DFT results

Calculations on rock-salt CdS [Fm-3m] with optB88-vdW yield a cell volume (8 atoms) of 165.9 Å³. Calculations on tetragonal AgLuMo2O8 [I-4] with r2SCANh yield a cell volume of 299.8 Å³ and a number of atoms in the cell of 24. Calculations on Rb2Mg2SbBi [P4mm] with PET-MAD-S 1.6 (machine-learned potential) yield a cell volume of 208.5 Å³ and a number of atoms in the cell of 6. With SevenNet-0 (machine-learned potential), we obtain for orthorhombic O5TiW [Amm2] a cell volume (Z = 2) of 187.7 Å³. With PBEsol, we obtain for rock-salt TaC [Fm-3m] a cell volume of 87.51 Å³, a number of formula units Z of 4 and a volume per atom of 10.94 Å³. Calculations on tetragonal CoNi2Si3 [P4/mmm] with OFR2 yield a cell volume of 64.22 Å³ and a number of atoms in the cell of 6. Calculations on rhombohedral Al6As5P [R3] with PBEsol yield a cell volume (hexagonal axes, Z = 3) of 809.4 Å³. Calculations on monoclinic B8Ni9Zn2 [C2/m] with r²SCAN yield a cell volume of 655.9 Å³ and a number of atoms in the cell of 76. Calculations on cubic ordered LaGa0.125Al0.875O3 [Pm-3m] with r2SCANh yield a cell volume (40 atoms) of 435.6 Å³. With MEAM (force field), we obtain for B2 NiTi a cell volume (2 atoms) of 26.13 Å³. Calculations on rhombohedral Co8ScTi3 [R3m] with SevenNet-l3i5 (machine-learned potential) yield a cell volume (hexagonal axes, 36 atoms) of 454.0 Å³. Calculations on trigonal thallium(I) selenide [P-3m1] with r2SCAN+SOC yield a cell volume (3 atoms) of 97.60 Å³ and a volume per atom of 32.53 Å³. Calculations on monoclinic Ru6Si [P21/m] with r²SCAN yield a cell volume of 744.8 Å³ and a number of formula units Z of 8. With MACE-MPA-0+D3(BJ) (machine-learned potential), we obtain for hexagonal AsBrTe [P63mc] a cell volume (Z = 2) of 179.5 Å³ and a volume per atom of 29.91 Å³. Calculations on orthorhombic GaY [Cmcm] with r²SCAN yield a cell volume of 191.0 Å³ and a number of formula units Z of 4. Calculations on monoclinic ClF2Li [C2] with r2SCAN+rVV10 yield a cell volume (Z = 2) of 112.2 Å³. Calculations on hexagonal NbS4W [P-6m2] with r2SCAN+D3(BJ) yield a cell volume (Z = 1) of 111.7 Å³ and a volume per atom of 18.62 Å³. Calculations on rhombohedral H2HfTe [R-3m] with rVV10 yield a cell volume (hexagonal axes) of 360.7 Å³ and a number of formula units Z of 6. Calculations on La2PdAg [P21/m] with r²SCAN yield a cell volume (Z = 2) of 217.4 Å³. With r²SCAN, we obtain for MnSbS2Cl [C2/m] a cell volume of 451.0 Å³, a number of formula units Z of 4 and a volume per atom of 22.55 Å³. Calculations on hexagonal Nb3RhSe6 [P6322] with r²SCAN yield a cell volume of 398.4 Å³ and a number of atoms in the cell of 20. With rVV10, we obtain for trigonal calcium perrhenate [P-3m1] a cell volume (11 atoms) of 176.0 Å³. Calculations on cubic AuMn4Ta [F-43m] with HSE06 (remark: doubtful) yield a cell volume (Z = 4) of 396.8 Å³. With MACE-MPA-0 (machine-learned potential), we obtain for trigonal cobalt monogermanide [P-3m1] a cell volume (6 atoms) of 87.22 Å³.